Experimentally, MgGeO3 (phase not stated) has a standard entropy of 70.5 J/(mol K) (298 K). PBEsol gives ilmenite-type MgGeO3 an entropy (298.15 K) of 71.20 J/(mol K).